Computed values

rhombohedral Mn3Cr(PO4)6 in R3; r2SCAN+U; cell volume (hexagonal axes, Z = 3) 1212 Å³; volume per atom 11.88 Å³
orthorhombic yttrium(III) fluoride in Pnma; r2SCAN meta-GGA; volume of the conventional unit cell (16 atoms) 191.5 Å³
orthorhombic TlAgSnFCl5 in Imm2; DFT (PBEsol); cell volume (18 atoms) 511.6 Å³
tetragonal AgAu2Sb2 in I4/mmm; DFT (PBEsol); cell volume V (10 atoms) 221.6 Å³; volume per atom 22.16 Å³
rhombohedral WTeO6 in R-3; PET-MAD-S 1.6 (machine-learned potential); unit cell volume (hexagonal axes) 291.6 Å³; number of formula units Z 3; volume per atom 12.15 Å³
triclinic K6Mn7Sb3O18 in P-1; r2SCAN+U; volume of the conventional unit cell 939.1 Å³; number of formula units Z 2; volume per atom 13.81 Å³
tetragonal LaAuZnGa2 in I-4m2; AM05; cell volume V 195.7 Å³; number of formula units Z 2
cubic Ca4PoTe3 in Pm-3m; DFT-LDA; conventional cell volume (Z = 1) 246.2 Å³
trigonal Sb2GaP3 in P3m1; DFT (PBE); unit cell volume (6 atoms) 180.8 Å³
orthorhombic NbGa in Pnma; HSE06 hybrid DFT; volume of the conventional unit cell (Z = 4) 131.6 Å³
Mn3WO6 in R3; r2SCAN+U; unit-cell volume (hexagonal axes, Z = 3) 345.6 Å³
trigonal Y2Bi2AsCl in P3m1; PBE+D3(BJ); volume of the conventional unit cell (Z = 2) 346.7 Å³; volume per atom 28.89 Å³
tetragonal ZrTi2AuN in P4/mmm; r2SCAN meta-GGA; cell volume V 76.10 Å³; number of atoms in the cell 5
orthorhombic Ga3AlPAs3 in Pmm2; r2SCAN meta-GGA; volume of the conventional unit cell 177.2 Å³; number of formula units Z 1; volume per atom 22.15 Å³
AgCuGa2Se4 in I-4; r2SCAN meta-GGA; volume of the conventional unit cell 372.8 Å³; number of atoms in the cell 16
orthorhombic VS2 (vanadium(IV) sulfide) in Fmm2; DFT-LDA (remark: doubtful); unit cell volume 188.6 Å³; number of formula units Z 4; volume per atom 15.72 Å³